Simulation summary

According to r²SCAN+U, LuVO3 (Pnma, no. 62) has a thermal pressure coefficient along the a axis at 300 K of 4.0 MPa/K, a ∂Pb/∂T at constant strain at 300 K of 4.2 MPa/K and a thermal pressure slope ∂Pth/∂T along c at 300 K of 4.8 MPa/K.
According to r2SCAN meta-GGA, dicobalt boride (I4/mcm, no. 140) has a thermal pressure coefficient along the a axis at 300 K of 9.0 MPa/K, a ∂Pb/∂T at constant strain at 300 K of 9.0 MPa/K and a thermal pressure slope ∂Pth/∂T along c at 300 K of 5.7 MPa/K.